DFT results

formula	symmetry	method	result
CdZnSb4	No. 22	r2SCAN+rVV10	unit cell volume 701.5 Å³; number of atoms in the cell 24
K3Cu3Th2S7	No. 63	vdW-DF2	unit-cell volume 1526 Å³; number of formula units Z 4
Li2BiSbO6	No. 146	r2SCAN meta-GGA	cell volume V (hexagonal axes) 357.0 Å³; number of formula units Z 3
BaCu5Al	No. 147	r2SCAN meta-GGA	unit cell volume (Z = 2) 268.7 Å³
YbYI5	Cmcm	r2SCAN+rVV10	volume of the unit cell (Z = 4) 1077 Å³
RbCuPdF5	Pnma	r2SCAN meta-GGA	unit-cell volume 483.2 Å³; number of atoms in the cell 32; volume per atom 15.10 Å³
Zn2Al7	No. 162	r2SCAN meta-GGA	cell volume 141.3 Å³; number of atoms in the cell 9
Li2CuTaSe2S2	Fmm2	DFT (PBEsol)	unit cell volume (Z = 4) 686.6 Å³; volume per atom 21.46 Å³
Cr4Fe	C2/m	r2SCAN meta-GGA	volume of the unit cell 124.4 Å³; number of formula units Z 2
CdSc2Se4	No. 227	r2SCAN+rVV10	unit cell volume (56 atoms) 1418 Å³
BaIrO3 (barium iridate)	No. 221	r2SCAN0	unit-cell volume (5 atoms) 64.05 Å³
BaGeO2	P-1	HSE06 hybrid DFT	cell volume V 1481 Å³; number of atoms in the cell 80; volume per atom 18.51 Å³
HfGa3	No. 139	r2SCAN meta-GGA	unit cell volume (Z = 4) 267.2 Å³
CsKCuCl4	P21/m	r2SCAN+U+rVV10	cell volume (14 atoms) 402.8 Å³
PdInSn	No. 186	r2SCAN+rVV10	volume of the unit cell 132.0 Å³; number of formula units Z 2
Rb2NaCo(CN)6	No. 14	r2SCAN meta-GGA	cell volume V (32 atoms) 574.7 Å³
PtIn2Se5	No. 15	r2SCAN+rVV10	volume of the conventional unit cell 1574 Å³; number of formula units Z 8
CdZn3Te3Se	No. 25	MACE-MPA-0 (machine-learned potential)	volume of the unit cell (8 atoms) 238.7 Å³
Ti3Mo5	P4/mmm	PET-MAD-S 1.6 (machine-learned potential)	cell volume V 127.7 Å³; number of formula units Z 1
rutile tellurium dioxide	-	PET-OMAD-S (machine-learned potential)	unit cell volume 88.40 Å³; number of formula units Z 2; volume per atom 14.73 Å³
Ta16B15	No. 5	r2SCAN meta-GGA	unit cell volume (Z = 2) 718.0 Å³
CrTiWN3	No. 156	r2SCAN+rVV10	unit-cell volume (6 atoms) 55.62 Å³
PdNiSi2	No. 59	PET-OMat-S (machine-learned potential)	unit-cell volume (Z = 2) 104.6 Å³
Ge2C	No. 156	DFT-LDA	conventional cell volume (Z = 4) 171.3 Å³
LaSc2BO6	No. 155	PET-OMAD-S (machine-learned potential)	unit-cell volume (hexagonal axes) 360.0 Å³; number of formula units Z 3
SrAl2S4 (strontium thioaluminate)	No. 97	DFT (PBEsol)	unit cell volume 318.2 Å³; number of formula units Z 2
TlFeO2	No. 19	r2SCAN+U	cell volume (16 atoms) 263.8 Å³; volume per atom 16.49 Å³
V2SSe2Te	No. 156	rVV10	volume of the unit cell 130.6 Å³; number of atoms in the cell 6
CdZn3Sn4N8	No. 81	r2SCAN meta-GGA	unit-cell volume 223.8 Å³; number of atoms in the cell 16
YZrGe	No. 129	DFT (PBEsol)	volume of the unit cell (6 atoms) 134.2 Å³; volume per atom 22.37 Å³
InSb2GaAlAs5	No. 8	DFT-LDA	unit cell volume 521.8 Å³; number of atoms in the cell 20; volume per atom 26.09 Å³
CrB-type niobium monoboride	-	r2SCAN+rVV10	unit-cell volume (Z = 4) 90.88 Å³